First-principles data

We ran r²SCAN+rVV10 on GaAlSb2 (R3m) and found that its calculated band gap is 0.7 eV.
We ran TASK on silver incorporated on the manganese sublattice (site 2 of 3) in WMn3O6 (R3) (substitution level 1/12) and found that its net μ_spin per cell is 16 Bohr magnetons and its largest local magnetic moment (spin contribution) is 4.575 Bohr magnetons.
When MoHfVC3 (P-3m1) is calculated with GGA-PBEsol, the mean atomic volume is 10 Å^3/atom.
We ran r²SCAN on InAu3Sb2 (I4/mmm) and found that its E_form is -0.1 eV per atom.